DFT results

* InGa₂P₂As (Imm2): PBE unit-cell volume (12 atoms) 282.0 Å³
* Ni₇Al (I4/mmm): r2SCAN unit-cell volume (Z = 2) 172.1 Å³
* Cd2CuO3 (Immm): PBEsol unit-cell volume 144.2 Å³, number of formula units Z 2, volume per atom 12.01 Å³
* ZrSn₂O₆ (P-31m): OFR2 unit-cell volume 110.0 Å³, number of atoms in the cell 9
* SrRuIrSi₂ (I-4m2): MS2 unit-cell volume (Z = 2) 176.5 Å³
* Cd₂Zn₄Se₄STe (P1): PET-OMAD-S+D3(BJ) (machine-learned potential) unit-cell volume (12 atoms) 284.3 Å³
* Rb₃TaTe₄ (I-43m): AM05 unit-cell volume (Z = 2) 693.4 Å³, volume per atom 43.34 Å³
* InMo₃S₃ (P6₃/m): r2SCAN unit-cell volume (Z = 2) 291.5 Å³, volume per atom 20.82 Å³
* NiRhO₄ (P2/m): r2SCAN+U unit-cell volume 58.56 Å³, number of atoms in the cell 6, volume per atom 9.760 Å³
* NaLi₂WO₃F₃ (R3): r2SCAN unit-cell volume (hexagonal axes, Z = 3) 335.6 Å³, volume per atom 11.19 Å³
* CsMoF4 (P2/m): r2SCAN unit-cell volume 230.9 Å³, number of atoms in the cell 12
* orthorhombic CaSnO₃: HSE06 unit-cell volume 246.6 Å³, number of formula units Z 4
* Pd₁₀ZnHg (C2/m): HISS unit-cell volume 365.1 Å³, number of formula units Z 2
* SiO₂ (P6₅22): r2SCAN unit-cell volume 323.6 Å³, number of formula units Z 6, volume per atom 17.98 Å³
* TiVC (P4/nmm): SCAN unit-cell volume 69.41 Å³, number of atoms in the cell 6
* NaGeNbO5 (P21/c): r2SCAN+rVV10 unit-cell volume 405.4 Å³, number of formula units Z 4